A sheet of ZrOTe (space group P4/nmm) (2 layers) was studied in SevenNet-0+D3(BJ) (machine-learned potential), where its cleaving energy equals 0.67 J m-2. Within GFN1-xTB (tight binding), ordered Ge$_{0.2}$Si$_{0.8}$C (space group I-4m2) (remark: doubtful) is found to have a hole eff. mass (directional harmonic avg.) of 0.709 m_e.